First-principles data

MgZnO2 (R-3m), Zn on Mg's site, in the growth that favours it most; r2SCAN with HSE06 band edges; formation energy (E_F = E_g/2): 0.30 eV
ZnMoN₂ (P6̄m2); SevenNet-0 (machine-learned potential); ω_max(Γ) of the simulation cell: 575.6 cm^-1; energy relative to the P63/mmc ordering: 182.8 meV atom⁻¹
Ag₂HfZn₃ (P4/mmm); r2SCAN; product of resistivity and electron mean free path along the c direction: 24.62 10⁻¹⁶ Ω m²
V₂Ga₃ (P4/m); r2SCAN; theoretical E_gap: 0.0 eV